1. SnSi2 in Imma: GGA-PBEsol unit cell volume (12 atoms) 291.2 Å³